DFT results

Calculations on RuSe2 (space group Pnnm) with DFT (PBE) yield a unit-cell volume (Z = 2) of 112.0 Å³.
With r2SCAN+D3(BJ), we obtain for S$_2$Se$_2$TaW (space group No. 6) a volume of the unit cell of 240.0 Å³ and a number of formula units Z of 2.